{"formula": "Cr5CuSe8", "sg": "I-4m2", "xc": "r2SCAN+rVV10", "density of states within about 0.4 eV of the Fermi level [states/eV per atom]": 0.275, "spin polarisation near the Fermi level [%]": 89.68, "largest spin moment on one atom [μB]": 3.412}
{"formula": "CoNi3Cu8", "sg": "P-3m1", "xc": "OFR2", "calculated band gap [eV]": 0.00}